Computed values

When C3Si7 (space group R3m) is calculated with LDA, the theoretical band gap is 0.00 eV.
We ran r2SCAN+rVV10 on hexagonal C(0001)/antifluorite K2S(111) (remark: this method failed a lab check: work of separation) and found that its work of separation is 0.239 J/m².
We ran r²SCAN on lanthanum formate (space group R3m) and found that its distance to the next valence band is 0.00 eV.
When HgTeI (space group C2/m) is calculated with r2SCAN+rVV10, the electron mass (at 24° from [101]) is 0.16 m_e, the electron mass (along b) is 0.18 m_e and the electron mass (at 4° from [10−1]) is 0.32 m_e.
When bismuth niobate (space group C2/c) is calculated with r²SCAN, the electron density of states mass is 3.1 m_e, the effective density of conduction states at 300 K is 1.4e+20 per cm³, the distance to the next conduction band is 0.39 eV, the hole mass is 0.89 m_e, the hole density of states mass is 2.0 m_e and the effective density of valence states at 300 K is 7.2e+19 per cm³.
We ran r2SCAN shifted to the HSE06 gap on CsRb2PtO4 (space group Immm) and found that its theoretical onset above band gap is 0.07 eV, its onset of direct absorption at 10 per μm is 2.42 eV, its direct absorption at 589 nm is 0.00 per μm and its efficiency of an ideal solar cell 0.5 μm thick by direct absorption is 12.4 %.
We ran r²SCAN on Hf4FeAl2O (space group P-3m1) (remark: doubtful) and found that its volume is 16.7 Å³/atom.
We ran PET-OMat-S (machine-learned potential) on HgIn4P4S (space group R3m) and found that its energy of formation is -0.22 eV/atom.